Formula  Space group  Functional  n(N 2p) per atom summed over filled states  Centre of gravity of the occupied N 2p states with respect to the Fermi energy [eV]
Ba2PtRhN2  Pmmm, No. 47  r2SCAN  4.2  -4.03